Simulation summary

- tetragonal Ca2MnO4 (100) surface in I4/mmm, top layer Ca2MnO4, then Ca2MnO4, from the bulk band edges: r2SCAN+U surface ionization energy 5.24 eV